Q: What does r2SCAN+rVV10 and r2SCAN give for GeAs2 (Pbam)?
A: The electron Fröhlich coupling constant is 0.049, the binding energy of the electron polaron is 1.2 meV, the effective mass of the electron polaron is 0.20 m0, the Fröhlich electron-phonon coupling parameter for holes is 0.074, the E_b (hole polaron) is 1.9 meV and the effective mass of the hole polaron is 0.44 m0.

Q: What does r2SCAN meta-GGA give for rocksalt KF?
A: The electron Fröhlich coupling constant is 4.53, the binding energy of the electron polaron is 195 meV, the effective mass of the electron polaron is 1.7 m0 and the average ħω_LO is 40 meV.